Within rev-vdW-DF2, YSc2In2N5 in C2/m is found to have a volume of the unit cell (Z = 2) of 254.4 Å³ and a volume per atom of 12.72 Å³.
Within CHGNet 0.3.0 (machine-learned potential), tetragonal InGaAl2N4 in I-4 is found to have a volume of the unit cell of 194.1 Å³ and a number of formula units Z of 2.
monoclinic Si3GeO8 in C2 was studied in MACE-MPA-0 (machine-learned potential), where its unit cell volume equals 376.9 Å³ and its number of formula units Z equals 2.
orthorhombic BaHfTe3 in Pnma was studied in r2SCAN+rVV10, where its unit cell volume equals 665.2 Å³ and its number of formula units Z equals 4.
Within PBEsol, tetragonal TaNb2Mo3 in P4/mmm is found to have a unit cell volume (Z = 1) of 97.83 Å³.
rhombohedral SrNiAgGa in R3m was studied in r2SCAN+rVV10, where its unit cell volume (hexagonal axes, 12 atoms) equals 256.1 Å³.
Within PET-OMat-S (machine-learned potential), cubic Zr3AlC in Pm-3m is found to have a unit cell volume (Z = 1) of 92.55 Å³.
Within r2SCAN, rhombohedral MgHg3Te4 in R3m is found to have a conventional cell volume (hexagonal axes) of 841.5 Å³ and a number of formula units Z of 3.